Simulation summary

r²SCAN+rVV10 run on C11H12N2O2 (P21) finished: cell volume = 474.7 Å³, number of formula units Z = 2
r²SCAN+rVV10 run on SnRuS (P21/c) finished: cell volume (Z = 4) = 216.1 Å³
r²SCAN run on Ca4Sn5Ge2 (P2/m, no. 10) finished: cell volume (Z = 1) = 299.5 Å³
r²SCAN run on HfZrCTe (P-6m2, no. 187) finished: cell volume (8 atoms) = 143.2 Å³, volume per atom = 17.90 Å³
r²SCAN run on TaNb2B4 (Immm) finished: cell volume = 145.7 Å³, number of atoms in the cell = 14
MACE-MPA-0 (machine-learned potential) run on YRu (P63/mmc, no. 194) finished: cell volume (Z = 2) = 94.81 Å³
optPBE-vdW run on V5Se2 (I4/mmm) finished: cell volume = 224.9 Å³, number of formula units Z = 2
r²SCAN+rVV10 run on Cs3Sm3PuS8 (R-3m) finished: cell volume (hexagonal axes) = 1419 Å³, number of formula units Z = 3
r²SCAN run on Li3UO4 (I4/mmm) finished: cell volume = 167.0 Å³, number of formula units Z = 2
r²SCAN run on BaGeO3 (P-1) finished: cell volume (Z = 6) = 517.8 Å³
vdW-DF2 run on MgSc2Pd3 (P4/mmm, no. 123) finished: cell volume = 111.9 Å³, number of formula units Z = 1
r²SCAN run on Zr2Ta2CuC3 (P63/mmc, no. 194) finished: cell volume = 214.9 Å³, number of formula units Z = 2
PBE run on Cu3Pt (Pm-3m) finished: cell volume (Z = 1) = 52.18 Å³, volume per atom = 13.04 Å³
SCAN run on B2CTe (I-42d, no. 122) finished: cell volume (16 atoms) = 181.9 Å³
HSEsol run on Ag3Mg8Al3S14 (P21) finished: cell volume = 1215 Å³, number of formula units Z = 2, volume per atom = 21.70 Å³
HSE06 run on infinite-layer CaCuO2 finished: cell volume (Z = 1) = 47.00 Å³
r²SCAN+rVV10 run on Li4Sc5Po6Te4 (C2/m) finished: cell volume (Z = 2) = 1048 Å³, volume per atom = 27.57 Å³
SG4 run on HfZrCr2Mo2 (Imm2, no. 44) finished: cell volume = 193.7 Å³, number of formula units Z = 2
PET-OMAD-S (machine-learned potential) run on Sc3InN4 (I4/mmm) finished: cell volume (16 atoms) = 184.1 Å³
r²SCAN+U run on CoF3 (cobalt trifluoride) (C2/c, no. 15) finished: cell volume = 192.2 Å³, number of atoms in the cell = 16
HSE06+D3 run on CuPN2 (I-42d, no. 122) finished: cell volume (Z = 4) = 149.3 Å³
r²SCAN run on ZnAlN (P1, no. 1) finished: cell volume = 940.7 Å³, number of formula units Z = 26, volume per atom = 12.06 Å³
PBEsol run on AlInGa2Zn2O8 (Pm) finished: cell volume = 153.5 Å³, number of atoms in the cell = 14
r²SCAN+rVV10 run on K2TcBrCl5 (I4mm, no. 107) finished: cell volume (Z = 2) = 474.5 Å³, volume per atom = 26.36 Å³